When an ultrathin sheet of monoclinic InSe (3 layers thick) is calculated with PBE+D3(BJ), the cleavage energy is 0.52 J/m². When tetragonal CoLi4Na2O4 (P4_2/nmc) is calculated with DFT (r2SCAN), the density is 2.78 g/cm³, the energy above competing phases is 175 meV/atom and the cohesive energy is 3.77 eV/atom. We ran r²SCAN+rVV10 on Tl2Cu3O4 (C2/m) and found that its formation energy is -0.69 eV per atom. When monoclinic C3Ca2Li2O9 (Cm) is calculated with DFT-PBE, the magnetic moment is 0.00 μB per atom. When orthorhombic BiBr2CuSe (Pnma) is calculated with HSE06+D3, the calculated least direct gap is 1.34 eV, the calculated band gap with spin-orbit coupling is 0.99 eV, the density is 7.06 g/cm³ and the energy above competing phases is 9 meV/atom. When cubic Ca3Ge2Mg (Pn-3m) is calculated with DFT-PBEsol, the transverse speed of sound in a polycrystal is 2.602 km/s and the elastic Debye temperature is 284.0 K. We ran PBE+D3(BJ) on a sheet of ZrSnSe4 (P2/m) (1 layer) and found that its cleavage energy is 0.40 J/m². When full-Heusler Ni2SnTi is calculated with DFT (LDA), the density of states within about 0.2 eV of the Fermi level is 0.628 states/eV per atom and the mean Fermi velocity is 3.133 10⁵ m/s.